First-principles data

the Boltzmann equation for a metal (r2SCAN, scaled by Ziman's formula, with PBEsol's spin-orbit correction) run on ZrHfN2 in R-3m, no. 166 finished: r2SCAN Ziman electron-phonon resistivity at 77 K, SOC-corrected where applicable = 2.32 micro-ohm cm